First-principles data

Compound, Space group, Method, C46 [GPa]
Sc5SbSe5, "C2/m, monoclinic", r²SCAN, -0.9